When FeCu2Ga4 (I4/mmm) is calculated with DFT-PBEsol (remark: without LO-TO splitting), the highest Γ-point phonon frequency is 292 cm^-1.
When In$_{4}$PAs$_{2}$Sb (P$\bar{4}$m2) is calculated with r2SCAN-L, the ΔE$_{f}$ is -0.29 eV atom⁻¹.
We ran DFT-HSE06 on BaYb6Si7O24 (P21/m) and found that its calculated bandgap is 4.83 eV.
When the HgCdTe$_{2}$(112) [zincblende (110)]/BeSe(110) interface is calculated with r2SCAN+rVV10, the work per unit area to separate the interface into two free surfaces is 0.17 J m⁻², the shortest nearest-neighbor distance across the interface is 2.59 Å and the interface dipole Δ is -0.36 eV.
When In$_{2}$Te$_{3}$S$_{2}$ (C2/m) (temperature: 300, bands: hse06, carriers: electrons, doping: 19) is calculated with phonons at Γ and the response to a field (r2SCAN+rVV10), the total (electronic + ionic) dielectric constant passed to AMSET is 24.6 and the effective polar optical phonon energy is 21 meV.
We ran DFT-HSE06 on K$_{2}$PbSeSO$_{8}$ (R3m) (remark: doubtful: the cell and its end members may not have kept one structure) and found that its energy relative to the composition-weighted average of K$_{2}$PbS$_{2}$O$_{8}$ and K$_{2}$PbSe$_{2}$O$_{8}$ in their R$\bar{3}$m forms is 3.720 meV atom⁻¹.
We ran DFT-PBEsol on Au$_{3}$AsTe$_{4}$ (I$\bar{4}$2m) (under biaxial strain of +2.25% in the (001) plane, other dimensions fixed) and found that its lowest ω$_{opt}$(Γ) (< 0 if imaginary) is 30.73 cm^-1.
We ran DFT-r2SCAN on CaMnSn (P4/nmm) and found that its elastic tensor component C$_{11}$ is 103 GPa, its elastic tensor component C$_{12}$ is 11.6 GPa, its elastic tensor component C$_{13}$ is 31.6 GPa, its elastic tensor component C$_{33}$ is 80.5 GPa, its elastic tensor component C$_{44}$ is 33.7 GPa and its elastic tensor component C$_{66}$ is 35.2 GPa.